Crystal  Space group  Method  Remark  Result  measured
Cd2SiO4  Fddd  r2SCAN  -  hole effective mass in the heaviest direction 4.16 m_e; separation ΔE between the top valence band and the next lower band at the hole band edge 0.12 eV; smallest splitting between the lowest and next conduction bands near the conduction band minimum 3.57 eV; minimum splitting between the top two valence bands near the VBM 0.00 eV  -
cubic TlMnCl3  -  r2SCAN+rVV10  -  hole effective mass in the heaviest direction 2.56 m_e; separation ΔE between the top valence band and the next lower band at the hole band edge 0.00 eV; smallest splitting between the lowest and next conduction bands near the conduction band minimum 0.14 eV; minimum splitting between the top two valence bands near the VBM 0.00 eV; absolute CBM offset between spin channels 0.00 eV; magnitude of the exchange splitting of the valence band edge 0.00 eV  -
Hg1 O2 Pb1  Pnma, No. 62  r2SCAN+rVV10  -  hole effective mass in the heaviest direction 5.18 m_e; separation ΔE between the top valence band and the next lower band at the hole band edge 0.15 eV; smallest splitting between the lowest and next conduction bands near the conduction band minimum 0.00 eV; minimum splitting between the top two valence bands near the VBM 0.00 eV; lightest in-plane hole effective mass 1.30 m_e; in-plane hole effective mass anisotropy (max/min) 1.1  -
S2Br2  Aea2  r2SCAN+rVV10  -  hole effective mass in the heaviest direction 16.64 m_e; separation ΔE between the top valence band and the next lower band at the hole band edge 0.08 eV; smallest splitting between the lowest and next conduction bands near the conduction band minimum 0.00 eV; minimum splitting between the top two valence bands near the VBM 0.00 eV; heavier-carrier mean m* 3.46 m_e; electron–hole mass asymmetry (larger mean mass divided by smaller) 2.56  -
Ag1 Al1 Cl6 Mg1  P312, No. 149  r2SCAN+rVV10  -  hole effective mass in the heaviest direction 3.28 m_e; hole density-of-states effective mass 10.63 m_e; separation ΔE between the top valence band and the next lower band at the hole band edge 0.00 eV; minimum splitting between the top two valence bands near the VBM 0.00 eV  -
Br1 Lu1 Se1  Pmmn, No. 59  a calculation of effective masses (r2SCAN on HSE06+D3's structure, without spin-orbit coupling)  or more  hole effective mass in the heaviest direction 50 m_e  -
GaSe  C2/m  r2SCAN+rVV10  -  hole effective mass in the heaviest direction 1.22 m_e; separation ΔE between the top valence band and the next lower band at the hole band edge 0.44 eV; smallest splitting between the lowest and next conduction bands near the conduction band minimum 0.43 eV; minimum splitting between the top two valence bands near the VBM 0.27 eV; mean in-plane effective mass of holes mh* 1.13 m_e  GaSe (phase not stated): hole mass 0.5 m_e (density-of-states, approximate value, p-type, Hall constant)
AlSiS3  C2/m  r2SCAN+rVV10  -  hole effective mass in the heaviest direction 3.24 m_e; separation ΔE between the top valence band and the next lower band at the hole band edge 1.01 eV; smallest splitting between the lowest and next conduction bands near the conduction band minimum 0.00 eV; minimum splitting between the top two valence bands near the VBM 0.81 eV; mean in-plane effective mass of holes mh* 1.33 m_e  -
tetragonal BiOBr  -  r2SCAN+rVV10  -  hole effective mass in the heaviest direction 4.26 m_e; separation ΔE between the top valence band and the next lower band at the hole band edge 0.43 eV; smallest splitting between the lowest and next conduction bands near the conduction band minimum 0.44 eV; minimum splitting between the top two valence bands near the VBM 0.08 eV; average in-plane electron effective mass 0.27 m_e  -
Ag2Hg9Sb4I8  P-4  r2SCAN  -  hole effective mass in the heaviest direction 2.45 m_e; separation ΔE between the top valence band and the next lower band at the hole band edge 0.26 eV; smallest splitting between the lowest and next conduction bands near the conduction band minimum 1.15 eV; minimum splitting between the top two valence bands near the VBM 0.11 eV; absolute CBM offset between spin channels 0.00 eV; magnitude of the exchange splitting of the valence band edge 0.00 eV  -
Ge1 O4 Zr1  I41/a, No. 88  r2SCAN  -  hole effective mass in the heaviest direction 25.4 m_e; separation ΔE between the top valence band and the next lower band at the hole band edge 0.00 eV; smallest splitting between the lowest and next conduction bands near the conduction band minimum 0.35 eV; minimum splitting between the top two valence bands near the VBM 0.00 eV  -
Br1 O1 Y1  P4/nmm, No. 129  r2SCAN  -  hole effective mass in the heaviest direction 2.29 m_e; separation ΔE between the top valence band and the next lower band at the hole band edge 0.10 eV; smallest splitting between the lowest and next conduction bands near the conduction band minimum 0.43 eV; minimum splitting between the top two valence bands near the VBM 0.04 eV; average effective mass of the heavier carrier (r2SCAN) 1.83 m_e; heavier-to-lighter carrier mean effective mass ratio (r2SCAN) 2.66  -
As2 Ca1 Mn1 Zn1  P3m1, No. 156  r2SCAN  -  hole effective mass in the heaviest direction 0.90 m_e; separation ΔE between the top valence band and the next lower band at the hole band edge 0.20 eV; smallest splitting between the lowest and next conduction bands near the conduction band minimum 0.16 eV; minimum splitting between the top two valence bands near the VBM 0.14 eV  -
beta-BiI  C2/m, No. 12  r2SCAN+rVV10  -  hole effective mass in the heaviest direction 10.45 m_e; separation ΔE between the top valence band and the next lower band at the hole band edge 0.50 eV; smallest splitting between the lowest and next conduction bands near the conduction band minimum 0.33 eV; minimum splitting between the top two valence bands near the VBM 0.31 eV; heavier-carrier mean m* 0.78 m_e  -
LiSbS2  Fd-3m  r2SCAN  -  hole effective mass in the heaviest direction 1.18 m_e; hole density-of-states effective mass 7.21 m_e; separation ΔE between the top valence band and the next lower band at the hole band edge 0.59 eV; minimum splitting between the top two valence bands near the VBM 0.04 eV; maximum electron or hole effective mass over all directions 1.18 m_e  -
Ga1 In1 Se2  R3m, No. 160  r2SCAN+rVV10  -  hole effective mass in the heaviest direction 1.67 m_e; separation ΔE between the top valence band and the next lower band at the hole band edge 0.97 eV; smallest splitting between the lowest and next conduction bands near the conduction band minimum 1.80 eV; minimum splitting between the top two valence bands near the VBM 0.88 eV; absolute CBM offset between spin channels 0.00 eV; magnitude of the exchange splitting of the valence band edge 0.00 eV  -